DFT results

DFT-r2SCAN gives TiTaPt6 (No. 123) a net spin moment of 0.00 Bohr magnetons per atom. r2SCAN with HSE06 band edges predicts that Tm on Sc's site in ScAl7N8 (Cm) has a number of unpaired spins in the +1 charge state (4f electrons not counted) of 1 and a number of unpaired spins in the 0 charge state (4f electrons not counted) of 0.00. DFT-HSE06 predicts that BaIrO3 (C2/c) has a calculated smallest direct gap of 0.28 eV. When BaIrO3 (9R, C2/m) is measured, the optical gap is 0.15 eV (single crystal, approximate, gap opening below the 180 K magnetic transition). PBEsol+DMFT predicts that PdCoNi4 (No. 47) has a largest screened d-shell local moment in the paramagnetic phase of 1.351 Bohr magnetons, a largest instantaneous d-shell moment m_inst of 1.792 Bohr magnetons and a quasiparticle mass enhancement of 2.739. PET-OMat-S (machine-learned potential) gives MnFeHfGe2 (No. 119) a formation enthalpy of -0.31 eV/atom. DFT-r2SCAN predicts that La2AgZn3Sn4 (No. 115) has an absorption cross section per particle volume (C_abs/V) for a small sphere immersed in water, 400 to 700 nm of 13 μm²/μm³ and an absorption cross section per particle volume (C_abs/V) for a small sphere immersed in water, 700 to 1350 nm of 4.2 μm²/μm³. r2SCAN+U gives Bi2FeInO6 (R3) a maximum spin moment within an atomic sphere of 3.96 Bohr magnetons. r2SCAN+rVV10 gives Aurivillius-phase SrBi2Ta2O9 (No. 36) a modulus of rigidity (G) of 69 GPa and a modulus of elasticity of 162 GPa. r2SCAN+rVV10 gives CsPdNpSe3 (No. 63) a Pd-4d N(EF) per eV per Pd atom of 0.69, a Np-6d N(EF) per eV per Np atom of 0.15, a Np-5f N(EF) per eV per Np atom of 0.74 and a Se-4p N(EF) per eV per Se atom of 0.31. DFT-r2SCAN gives Sc3B4 (No. 71) a Sc-3d N(EF) per eV per Sc atom of 0.72 and a B-2p N(EF) per eV per B atom of 0.12. DFT-PBEsol predicts that RuGa2Al6 (No. 189) has a mean atomic volume of 15.8 A^3/atom. DFT-HSE06 gives Zn2(SO3)(SO4) (No. 2) a calculated smallest direct gap of 5.38 eV and a calculated band-gap energy (incl. SOC) of 5.27 eV. r2SCAN+rVV10 predicts that C3H18ClLaNO13P3 (No. 9) has a NV (300 K) of 4.9e+20 per cm³ and an energy separation between the two highest valence bands of 0.00 eV. r2SCAN+SOC gives HfMoB2 (Amm2) a mean atomic volume of 11.4 A^3/atom. r2SCAN and r2SCAN+rVV10 gives Sr4SbNTe (No. 63) a frequency of the highest polar LO mode of 387 1/cm. DFT-r2SCAN predicts that La4NiAg3 (No. 25) has an electric field gradient Vzz at Ni of 5.33 ×10²¹ V/m², an asymmetry parameter of the electric field gradient at Ni of 0.80, a magnitude of the Ni quadrupole coupling constant of 20.9 MHz and a highest Ni NQR frequency of 11.5 MHz. DFT-HSE06 predicts that the point defect Va_Ga in Ag2Ga2TeSe3 (No. 5) has a (−2/−3) charge transition level above the VBM of 1.11 eV and a (−2/−3) charge transition level below the CBM of 0.25 eV. r2SCAN shifted to the HSE06 gap gives K2Cr4O13 (No. 7) a long-wavelength index of refraction of 1.98, a high-frequency dielectric constant ε∞ of 3.93, a RI at 589 nm of 2.07, a birefringence Δn at long wavelengths of 0.064, a birefringence (λ = 589 nm) of 0.071 and an Abbe value of 15. r2SCAN+U+rVV10 gives CsCoRhCl6 (C2) a mean atoms-in-molecules (AIM) charge on Cs of 0.90 e, a mean atoms-in-molecules (AIM) charge on Co of 1.27 e, a mean atoms-in-molecules (AIM) charge on Rh of 1.03 e and a mean atoms-in-molecules (AIM) charge on Cl of -0.53 e. DFT-PBEsol gives SrZn3Ga (No. 107) a lowest optical phonon frequency at Γ (imaginary shown as negative) of 62.81 1/cm. DFT-r2SCAN gives Ca4Au5In (No. 123) an electric field gradient Vzz at In of -3.34 ×10²¹ V/m², an asymmetry parameter of the electric field gradient at In of 0.00, a magnitude of the In quadrupole coupling constant of 62.3 MHz and a highest In NQR frequency of 10.4 MHz. r2SCAN+rVV10 predicts that MoO3 (No. 7) has a calculated energy band gap of 2.73 eV. As measured, MoO3 (Pnma) has a band gap of 2.9 eV (crystalline). DFT-r2SCAN predicts that Ca2Sc3Sn4 (No. 14) has an electric field gradient Vzz at Ca of 0.90 ×10²¹ V/m², an asymmetry parameter of the electric field gradient at Ca of 0.98, a magnitude of the Ca quadrupole coupling constant of 0.886 MHz and a highest Ca NQR frequency of 0.170 MHz. r2SCAN+rVV10 gives AlN a formation enthalpy of -1.68 eV/atom. In experiments on AlN (P63mc), the formation enthalpy is -318 kJ/mol (298.15 K).